ScMnGe in Pnma by DFT-r2SCAN → plasma frequency ω<sub>p</sub> 1.45 eV, Fermi-surface rms average of v<sub>F</sub> 1.46 ×10⁵ m/s, figure of merit ρ<sub>0λ</sub> 36.9 ×10⁻¹⁶ Ω m², smallest intraband plasma frequency 1.16 eV, maximum Drude plasma frequency 1.88 eV, best-axis ρλ 23.0 ×10⁻¹⁶ Ω m²
WMo2Te6 in P-6m2 by r2SCAN+rVV10 (remark: without LO-TO splitting) → highest-frequency Γ mode without LO–TO splitting 293 1/cm
Na<sub>2</sub>V<sub>3</sub>O<sub>7</sub> in P-3 by r2SCAN+U shifted to the HSE06 gap → static refractive index n(0) 1.87, high-frequency relative permittivity 3.49, n at 589 nm 1.91, long-wavelength refractive-index anisotropy 0.083, birefringence at 589 nm 0.084, constringence 26
Ag2Cu2Al3 in R3m, neutral Ag vacancy (next to 9 Ag and 3 Cu), 28-atom cell, from the pure elements by r2SCAN+SOC (remark: doubtful: it includes the strain energy of another functional's geometry) → energy of formation 0.87 eV